Calculated properties

Formula; Symmetry; System; Method; Remark; Result
Ag₂HgGeTeSe₃; #8; -; r²SCAN + spin-orbit coupling; The undoped crystal's own electrons and holes change the coefficient by 10 μV/K or more up to 10¹⁹ per cm³ at 300 K, up to 10²⁰ at 600 K and up to 10²⁰ at 900 K, and the second set's often at heavier doping and lower temperature too. Those values, of which some even have their sign reversed, hang on the gap, and on giving electrons and holes the same relaxation time. r2SCAN usually makes a gap too narrow. HSE06 gives these bands a gap of 0.35 eV; "intrinsic thermopower at room temperature -43 μV K⁻¹; intrinsic thermopower at 600 K -37 μV K⁻¹; intrinsic thermopower at 900 K -51 μV K⁻¹"
NbPtGa; #216; -; r²SCAN; signs depend on the cell's orientation; piezoelectric modulus d14 1.9 pC/N
Ni4As; I4/m; -; r²SCAN; -; DOS at E_F 0.90 per eV per atom
ZrAsSe; #71; -; r²SCAN; -; "ε_2 at 0.5 eV excluding the intraband (Drude) term 30; ε_2 at 0.75 eV excluding the intraband (Drude) term 14; ε_2 at 1 eV excluding the intraband (Drude) term 9.7; ε_2 at 1.25 eV excluding the intraband (Drude) term 9.6; ε_2 at 1.5 eV excluding the intraband (Drude) term 13; ε_2 at 2 eV excluding the intraband (Drude) term 14"
CaIn₂As₂; #166; -; r²SCAN+rVV10; -; bulk modulus B_0 55 GPa
Ta4CuGe; P4/mcc; -; r²SCAN; -; "principal EFG component V_zz at the Ta site 11.8 ×10²¹ V/m²; EFG asymmetry parameter η at the Ta site 0.25; absolute value of the nuclear quadrupole coupling constant of tantalum 908 MHz; Ta NQR frequency ν_NQR (highest line) 193 MHz; principal EFG component V_zz at the Cu site 1.01 ×10²¹ V/m²; EFG asymmetry parameter η at the Cu site 0.00"
TlGeSbBr6; P312; neutral Cu interstitial, 27-atom cell; r²SCAN+D3(BJ); -; "calculated largest E_g near the Fermi energy 1.042 eV; calculated energy gap between occupied and unoccupied states 0.000 eV"
GaGeO₃; #162; -; mBJ; -; conduction-band effective mass 0.36 m₀